{"formula": "Co₂MnAl (100) on Cu₂ZnGeSe₄ (001)", "xc": "r2SCAN+rVV10", "remark": "this method failed a lab check: work of separation", "work of separation [J m⁻²]": 2.17}
{"formula": "tetragonal CuAl₃P₂Se₂", "sg": "P4̄m2, no. 115", "case": "Se vacancy defect", "xc": "r2SCAN with HSE06 band edges", "zero-phonon line for hole capture in charge state -1 [eV]": 1.14, "Franck-Condon shift dFC for capture of a hole by a center of charge -1 [eV]": 0.20, "mean phonon energy ħω for hole capture at q = -1 [meV]": 33, "classical nonradiative hole-trapping barrier (defect charge -1 before capture) [eV]": 1.11, "free-to-bound emission peak (radiative hole capture, initial q = -1) [eV]": 0.94, "emission linewidth at room temperature for hole capture by the -1 charge state [eV]": 0.25}
{"formula": "MgGeP2", "sg": "P-4m2", "xc": "r²SCAN", "energy separation between the two highest valence bands [eV]": 0.00}
{"formula": "monoclinic RbTaP₂O₈", "sg": "C2/m, no. 12", "case": "+1% uniaxial strain along [001]", "xc": "HSE06", "remark": "doubtful", "me* [m_e]": 1.11}
{"formula": "monoclinic SbO₂F", "sg": "Cc, no. 9", "case": "interstitial H atom, in equilibrium with the phases into which the crystal would decompose", "xc": "r2SCAN with HSE06 band edges", "remark": "further charges may be stable", "formation energy (EF = Eg/2) [eV]": -0.27}
{"formula": "junction between In₀.₁₈₇₅Ga₀.₈₁₂₅N and GaN on a (101̄0) Mg₀.₃₁₂₅Zn₀.₆₈₇₅O substrate", "xc": "HSE06 + spin-orbit coupling", "conduction band offset ΔEc (positive if lower in In₀.₁₈₇₅Ga₀.₈₁₂₅N) [eV]": 0.442, "calculated band gap of In₀.₁₈₇₅Ga₀.₈₁₂₅N [eV]": 2.483, "calculated band gap of GaN [eV]": 3.052}
{"formula": "monoclinic Ba₂ThI₈", "sg": "C2/m, no. 12", "xc": "r2SCAN+rVV10", "number of electrons in occupied 5p states per Ba atom": 6.0, "occupied Ba 5p band centre relative to the VBM [eV]": -12.49, "number of electrons in occupied 6d states per Th atom": 2.3, "number of electrons in occupied 5f states per Th atom": 0.7, "occupied Th 5f band centre relative to the VBM [eV]": -1.19, "number of electrons in occupied 5p states per I atom": 5.5}
{"formula": "TlAgAuS2", "sg": "P2/c", "xc": "r²SCAN", "volume per atom [Å³/atom]": 23.6}